DFT results

Q: What does DFT-PBEsol give for AlNSc3 [Cmmm, #65]?
A: The frequency of the lowest Γ-point optical mode (negative values denote imaginary frequencies) is 143.2 cm-1, the λ_e-ph is 0.243 and the mean free path of electrons at 300 K is 5.423 nm.

Task: estimate the r2SCAN+rVV10 result for RbCaInTe3 [Cmcm].
Answer: heat of formation -1.20 eV per atom